{"formula": "PdMoTe4", "sg": "P-3m1", "xc": "rev-vdW-DF2", "unit-cell volume [Å³]": 152.0, "number of atoms in the cell": 6, "volume per atom [Å³]": 25.33}
{"formula": "Cs1 Li1 Na4", "sg": "I4/mcm", "xc": "r²SCAN", "unit-cell volume (24 atoms) [Å³]": 1190, "volume per atom [Å³]": 49.59}
{"formula": "MgCr2O2Cl4", "sg": "P21/c", "xc": "r²SCAN+rVV10", "volume of the conventional unit cell [Å³]": 336.2, "number of formula units Z": 2}
{"formula": "TiPtZnIn", "sg": "F-43m", "xc": "optB88-vdW", "conventional cell volume (16 atoms) [Å³]": 270.1}
{"formula": "Ag1 Au3 Pd2", "sg": "C2/m", "xc": "EAM (force field)", "conventional cell volume [Å³]": 193.5, "number of formula units Z": 2, "volume per atom [Å³]": 16.12}
{"formula": "Co", "sg": "Fm-3m", "xc": "PBE", "remark": "doubtful", "conventional cell volume [Å³]": 41.07, "number of atoms in the cell": 4, "volume per atom [Å³]": 10.27}
{"formula": "Ga4 In1 P5", "sg": "I-4m2", "xc": "GFN1-xTB (tight binding)", "cell volume (20 atoms) [Å³]": 459.7}
{"formula": "hcp Ni", "xc": "EAM (force field)", "unit cell volume (2 atoms) [Å³]": 21.47}